Simulation summary

Formula & Space group & Functional & Result \\
\hline
monoclinic Al6P2As3Sb & No. 8 & r2SCAN & volume of the conventional unit cell (Z = 2) 553.0 Å³ \\
tetragonal Ga4AuPt3Sr2 & No. 115 & r2SCAN & volume of the unit cell 202.4 Å³; number of atoms in the cell 10 \\
monoclinic HgZnCd2Se2Te2 & No. 8 & PBEsol & cell volume 950.1 Å³; number of formula units Z 4; volume per atom 29.69 Å³ \\
orthorhombic PbInPd & No. 46 & OFR2 & unit cell volume (12 atoms) 256.5 Å³ \\